{"compound": "Cu2OF2", "space_group": "Ibam", "method": "GW (G0W0@HSE06)", "magnitude of the valence-band-edge exchange splitting [eV]": 0.28, "absolute energy difference between the majority- and minority-spin CBMs [eV]": 1.02, "spectral weight of the quasiparticle peak at the VBM": 0.76, "Z factor at the conduction band edge": 0.72}